DFT results

Q: What does G₀W₀@r2SCAN give for monoclinic HfGeSb2Te6 (space group Cm) (gap: G0W0, wavelength: 1064, thickness: 500)?
A: The calculated band gap by G0W0 to which the spectrum is moved is 0.76 eV.

Q: What does G₀W₀@r2SCAN give for Ba2TiSnO6 (space group Fm-3m)?
A: The calculated band gap by G0W0 to which the spectrum is moved is 4.90 eV and the calculated band gap by G0W0 is 4.90 eV.